First-principles data

DFT (r2SCAN) predicts that Bi5Cu4S10 (space group C2/m) has a volume of the conventional unit cell (Z = 2) of 837.1 Å³. r²SCAN+SOC predicts that RuO2 (space group P42/mnm) has a volume of the conventional unit cell (6 atoms) of 62.39 Å³. HISS predicts that LuMg₅Pd₃Zn₃ (space group Imm2, No. 44) has a volume of the conventional unit cell of 421.3 Å³ and a number of atoms in the cell of 24. r²SCAN+rVV10 gives C₂₀H₂₀N₂O₈ (space group P1̄, No. 2) a volume of the conventional unit cell of 455.5 Å³ and a number of formula units Z of 1. DFT (r2SCAN) predicts that BaMgAu₂ (space group R3̄m, No. 166) has a volume of the conventional unit cell (hexagonal axes) of 323.5 Å³ and a number of atoms in the cell of 12. DFT (r2SCAN) predicts that TlSrGaF₆ (space group P312, No. 149) has a volume of the conventional unit cell (Z = 1) of 167.8 Å³ and a volume per atom of 18.64 Å³. DFT (r2SCAN) predicts that GdMoN₃ (space group C2/c, No. 15) has a volume of the conventional unit cell (Z = 8) of 600.0 Å³. DFT (r2SCAN) predicts that Zr4Cu4Si3GeAs4 (space group I-42m) has a volume of the conventional unit cell (32 atoms) of 521.7 Å³. MACE-MPA-0 (machine-learned potential) gives BaSrIn₄O₈ (space group Pm, No. 6) a volume of the conventional unit cell (14 atoms) of 221.1 Å³. DFT (r2SCAN) predicts that Mg₃AsCl₃ (space group Pm, No. 6) has a volume of the conventional unit cell (Z = 1) of 199.6 Å³ and a volume per atom of 28.52 Å³. DFT (r2SCAN) predicts that UNiAl (space group P6̄2m, No. 189) has a volume of the conventional unit cell of 158.0 Å³ and a number of atoms in the cell of 9. DFT (PBEsol) predicts that In₆PAs₅ (space group Cm, No. 8) has a volume of the conventional unit cell (Z = 2) of 666.5 Å³. r²SCAN+rVV10 predicts that tetragonal Fe₂B has a volume of the conventional unit cell (12 atoms) of 109.0 Å³. DFT (r2SCAN) predicts that V₂Mn₂C₃ (space group C2/m, No. 12) has a volume of the conventional unit cell of 139.8 Å³ and a number of atoms in the cell of 14. DFT (r2SCAN) predicts that ScRuSn2 (space group Cmcm) has a volume of the conventional unit cell of 3803 Å³ and a number of formula units Z of 40. DFT (PBE) predicts that BaAl4 (space group I4/mmm) has a volume of the conventional unit cell of 236.6 Å³ and a number of formula units Z of 2.